Computed values

According to r²SCAN, BaLa2MoO6 (space group P21) has a net magnetization of 0.00 μB per atom.